DFT results

monoclinic PbLu₅Y₆O₁₈ (Pm) by r²SCAN -> volume of the unit cell 880.8 Å³, number of atoms in the cell 60
orthorhombic Sr₂Pt₅Ge₄ (Fmmm) by r²SCAN -> volume of the unit cell (44 atoms) 883.5 Å³
orthorhombic ScInS₃ (Cmc2₁) by rVV10 -> volume of the unit cell 476.7 Å³, number of formula units Z 4
monoclinic CuTaF₈ (P2/c) by r²SCAN+rVV10 -> volume of the unit cell (Z = 2) 247.6 Å³, volume per atom 12.38 Å³